First-principles data

r²SCAN+SOC run on Sb4Se3S3 (P21/m), electrons (remark: The undoped crystal's own electrons and holes change the coefficient by 10 μV/K or more up to 10¹⁸ per cm³ at 900 K, and the second set's often at heavier doping and lower temperature too. Those values hang on the gap, and on giving electrons and holes the same relaxation time. r2SCAN usually makes a gap too narrow. HSE06 gives these bands a gap of 1.47 eV) finished: S at carrier concentration 1e+18 cm⁻³ and T = 300 K = -492 μV K⁻¹, S at carrier concentration 1e+19 cm⁻³ and T = 300 K = -294 μV K⁻¹, S at carrier concentration 1e+20 cm⁻³ and T = 300 K = -106 μV K⁻¹, S at carrier concentration 1e+21 cm⁻³ and T = 300 K = -27 μV K⁻¹